## AgAl3As2Te2 [P-4m2, No. 115]
r²SCAN, harmonic, at constant volume results
harmonic heat capacity CV at 298 K (r2SCAN): 182.4 J/(mol K)

## zincblende GaP [F-43m, No. 216]
r²SCAN, harmonic, at constant volume results
harmonic heat capacity CV at 298 K (r2SCAN): 43.4 J/(mol K)
experimental value: heat capacity 44.11 J/(mol K) (298.15 K)

## KF [P63/mmc, No. 194]
r²SCAN, harmonic, at constant volume results
harmonic heat capacity CV at 298 K (r2SCAN): 47.0 J/(mol K)
experimental value: KF (Fm-3m): heat capacity 49 J/(mol K) (298 K)

## AgSbO3 [Pmma, No. 51]
r²SCAN, harmonic, at constant volume results
harmonic heat capacity CV at 298 K (r2SCAN): 97.5 J/(mol K)

## TaReP2 [P-6m2, No. 187]
r²SCAN, harmonic, at constant volume results
harmonic heat capacity CV at 298 K (r2SCAN): 86.8 J/(mol K)

## H-phase Ti2AlC, element: Al
r²SCAN, harmonic, at constant volume results
harmonic heat capacity CV at 298 K (r2SCAN): 77.6 J/(mol K)
experimental value: heat capacity 78 J/(mol K) (ceramic, 298 K)

## In2Cr3O12 [Ia-3d]
r²SCAN, harmonic, at constant volume results
harmonic heat capacity CV at 298 K (r2SCAN): 303 J/(mol K)

## Y2HfO5 [Cmcm, No. 63]
r²SCAN, harmonic, at constant volume results
harmonic heat capacity CV at 298 K (r2SCAN): 157.6 J/(mol K)